r2SCAN+U+rVV10 run on triclinic Tl2Ni(H2P2O7)2·2H2O (P-1, No. 2), T = 300 K finished: cubic forces at classical thermal displacements percent of harmonic = 15, four phonon percent of heat carrying phonons scattering = 27, tunnelling percent of conductivity = 56
r2SCAN+rVV10 run on PaN(100)/FeAl6(111) stack finished: work of separation = 2.38 J/m², shortest distance across = 2.00 Å, contact potential = -1.63 eV